{"compound": "rutile NbO2", "space_group": "P42/mnm", "method": "r2SCAN+rVV10", "interfacial adhesion work W_adh with Ni(111) at the r²SCAN+rVV10 level [J/m²]": 1.65, "excess energy per unit area of the interface with nickel (111) at the r²SCAN+rVV10 level [J/m²]": 2.30, "W_ad/W_coh with Ni(111) (r²SCAN+rVV10)": 0.33}